First-principles data

At the SCAN level, the hexagonal CaCuP (11-20) surface (space group P6$_3$/mmc) (t$_{film}$ = 6.1 Å) shows a surface electron affinity χ of 3.58 eV.

At the DFT-r2SCAN level, hexagonal AuCrSe$_2$ (space group P6$_3$/mmc) shows a density of 7.51 g/cm3, an energy above the convex hull of competing phases of -7 meV atom⁻¹ and an E$_{coh}$ of 3.55 eV atom⁻¹.